Computed values

Task: estimate the r2SCAN meta-GGA result for the gallium hafnium nitride GaHf₄N₃ (space group P6₃/mmc, No. 194).
Answer: density 12.74 g/cc, energy relative to the most stable decomposition products 30 meV per atom, crystal binding energy relative to isolated atoms 6.95 eV atom⁻¹ and density of states at the Fermi level 0.22 per eV per atom

Task: estimate the r²SCAN+rVV10 result for a-La₂₄.₇Y₁₈.₇O₃₉.₆N₁₇ (remark: a learned potential made the glass).
Answer: density 5.698 g/cc, tensile modulus 72.567 GPa, mean cation coordination number 5.563, mean bond length 2.398 angstrom and formation energy relative to the pure elements -2.951 eV atom⁻¹

Task: estimate the r2SCAN meta-GGA result for the strontium magnesium oxide Sr₃MgO (space group Pm3̄m, No. 221).
Answer: density 3.37 g/cc, energy relative to the most stable decomposition products 70 meV per atom, crystal binding energy relative to isolated atoms 3.14 eV atom⁻¹ and density of states at the Fermi level 0.72 per eV per atom

Q: What does r²SCAN+D4 give for zircon-type ScPO4 (space group I41/amd)?
A: The density is 3.73 g/cc and the energy relative to the most stable decomposition products is -169 meV per atom.
In the lab, ScPO4 (I41/amd) shows a density of 3.71 g/cm³ (pretulite, calculated from X-ray cell).

Q: What does r2SCAN meta-GGA give for Be₂B₂O₅ (space group Cc, No. 9)?
A: The density is 3.17 g/cc, the energy relative to the most stable decomposition products is 81 meV per atom and the crystal binding energy relative to isolated atoms is 6.48 eV atom⁻¹.

Q: What does r2SCAN meta-GGA give for the scandium titanium oxide Sc₂Ti₂O₇ (space group C2/m, No. 12)?
A: The density is 3.66 g/cc and the crystal binding energy relative to isolated atoms is 6.93 eV atom⁻¹.

Q: What does r²SCAN+rVV10 give for Sr2Bi2S5 (space group Pnma)?
A: The density is 5.36 g/cc, the energy relative to the most stable decomposition products is 21 meV per atom and the crystal binding energy relative to isolated atoms is 4.06 eV atom⁻¹.

Task: estimate the vdW-DF-cx result for Sb(SeO₃)F₃ (space group P3, No. 143).
Answer: density 4.55 g/cc

Q: What does r2SCAN meta-GGA give for the Nb-Cu compound Nb₄Cu (space group Fmmm, No. 69)?
A: The density is 8.598 g/cc, the average nearest-neighbour interatomic distance is 2.714 angstrom, the lattice parameter a is 3.419 angstrom, the unit-cell edge length b is 4.321 angstrom, the lattice parameter c is 22.76 angstrom and the average distance from the Cu site to its 14 nearest neighbors is 2.899 angstrom.

Q: What does r2SCAN meta-GGA give for the Eu-Pd-Ag compound Eu₂Pd₃Ag₁₄ (space group R3̄m, No. 166)?
A: The density is 9.69 g/cc, the energy relative to the most stable decomposition products is 23 meV per atom, the crystal binding energy relative to isolated atoms is 3.17 eV atom⁻¹ and the density of states at the Fermi level is 0.37 per eV per atom.

Task: estimate the rVV10 result for BiHAt₂ (space group P6₃/mmc, No. 194).
Answer: density 8.528 g/cc, average nearest-neighbour interatomic distance 2.897 angstrom, lattice parameter a 4.195 angstrom, lattice parameter c 16.09 angstrom and average distance from the Bi site to its 3 nearest neighbors 2.422 angstrom

Q: What does r2SCAN meta-GGA give for 1T-TiTe2 (space group P-3m1)?
A: The density is 5.82 g/cc, the energy relative to the most stable decomposition products is -36 meV per atom, the crystal binding energy relative to isolated atoms is 3.90 eV atom⁻¹ and the density of states at the Fermi level is 0.39 per eV per atom.
When it is measured, the density is 6.26 g/cm³ (CdI2 type, X-ray diffraction) and the cohesive energy is 3.84 eV per atom (heats of formation).

Q: What does r2SCAN meta-GGA give for nickel-yttrium-iron metallic glass (75 at.% Ni, 17 at.% Y and 8 at.% Fe) (remark: a learned potential made the glass)?
A: The density is 7.805 g/cc and the formation energy relative to the pure elements is -0.129 eV atom⁻¹.

Task: estimate the r2SCAN meta-GGA result for the lead telluride Pb₈Te (space group I4/mmm, No. 139) (remark: elastically unstable).
Answer: density 10.6 g/cc

Task: estimate the r2SCAN meta-GGA result for the bismuth hafnium zirconium oxide BiHf₄Zr₃O₁₆ (space group P1, No. 1).
Answer: density 8.71 g/cc, energy relative to the most stable decomposition products 46 meV per atom and crystal binding energy relative to isolated atoms 7.16 eV atom⁻¹

Task: estimate the r²SCAN+rVV10 result for amorphous germanium-tellurium-selenium (30 at.% Ge, 38 at.% Te and 32 at.% Se) (remark: a learned potential made the glass).
Answer: density 4.88 g/cc

Task: estimate the r2SCAN meta-GGA result for Sc₂FeRh₄SiB₂ (space group P4/mbm, No. 127).
Answer: density 8.17 g/cc, energy relative to the most stable decomposition products -4 meV per atom, crystal binding energy relative to isolated atoms 6.04 eV atom⁻¹ and density of states at the Fermi level 0.17 per eV per atom

Task: estimate the r2SCAN meta-GGA result for the lanthanum fluoride LaF (space group P3̄, No. 147).
Answer: density 6.12 g/cc, energy relative to the most stable decomposition products 53 meV per atom, crystal binding energy relative to isolated atoms 5.36 eV atom⁻¹ and density of states at the Fermi level 0.30 per eV per atom

Task: estimate the r²SCAN+rVV10 result for a-AsSe₉ (remark: a learned potential made the glass).
Answer: density 4.22 g/cc

Q: What does HSE06 hybrid DFT give for Ag₂Zn₂AlGaTe₆ (space group P1, No. 1)?
A: The density is 5.523 g/cc, the average nearest-neighbour interatomic distance is 2.646 angstrom, the lattice parameter a is 7.624 angstrom, the unit-cell edge length b is 7.626 angstrom, the lattice parameter c is 7.685 angstrom and the average distance from Ga to its 4 nearest neighbors is 2.655 angstrom.

Q: What does r²SCAN+U give for Fe7(BF4)F20 (space group P1)?
A: The density is 3.33 g/cc and the energy relative to the most stable decomposition products is 59 meV per atom.

Task: estimate the r²SCAN+U result for the titanium vanadium oxide Ti₅V₂O₁₃ (space group P1̄, No. 2).
Answer: density 4.35 g/cc and energy relative to the most stable decomposition products 11 meV per atom

Task: estimate the r2SCAN meta-GGA result for the Sc-Mg-Fe compound Sc₄Mg₃Fe (space group P4/mmm, No. 123).
Answer: density 2.95 g/cc

Q: What does r²SCAN+U give for the tungsten oxide W₂O₅ (space group C2/c, No. 15)?
A: The density is 9.02 g/cc.

Task: estimate the r2SCAN meta-GGA result for Tl3BiO3 (space group P213).
Answer: density 8.47 g/cc, energy relative to the most stable decomposition products 35 meV per atom and crystal binding energy relative to isolated atoms 3.30 eV atom⁻¹

Q: What does r2SCAN meta-GGA give for Li₂MgCdHfO₅ (space group Cm, No. 8)?
A: The density is 6.53 g/cc, the energy relative to the most stable decomposition products is 50 meV per atom and the crystal binding energy relative to isolated atoms is 5.25 eV atom⁻¹.

Task: estimate the r2SCAN meta-GGA result for the Ca-Pt-Ga-Al compound Ca₂Pt₄GaAl₃ (space group P4̄m2, No. 115) (remark: elastically unstable).
Answer: density 8.98 g/cc

Q: What does r²SCAN+rVV10 give for a-Al-La-Ti-O (cation ratio Al:La:Ti = 59:23:18) (remark: a learned potential made the glass)?
A: The density is 4.214 g/cc, the tensile modulus is 115.481 GPa, the mean cation coordination number is 5.265, the mean bond length is 2.052 angstrom and the formation energy relative to the pure elements is -3.396 eV atom⁻¹.

Task: estimate the r²SCAN+U+rVV10 result for SmCu₃ScTc₃O₁₂ (space group R3̄, No. 148).
Answer: density 6.75 g/cc

Task: estimate the r2SCAN meta-GGA result for the Mg-Ag-In compound MgAgIn₂ (space group I4/mmm, No. 139) (remark: elastically unstable).
Answer: density 6.96 g/cc

Task: estimate the r2SCAN meta-GGA result for LiPd2H4 (space group Fd-3m).
Answer: density 5.71 g/cc, energy relative to the most stable decomposition products 64 meV per atom, crystal binding energy relative to isolated atoms 2.92 eV atom⁻¹ and density of states at the Fermi level 0.11 per eV per atom

Q: What does optB86b-vdW give for BiOS (space group I4/mmm, No. 139)?
A: The density is 7.53 g/cc and the energy relative to the most stable decomposition products is 40 meV per atom.